According to DFT (r2SCAN), CuPtY2 (Pmn21) has a reflectance (450 nm) of 42 %, a reflectance (550 nm) of 46 %, a reflectance (633 nm) of 56 % and a reflectance (650 nm) of 58 %.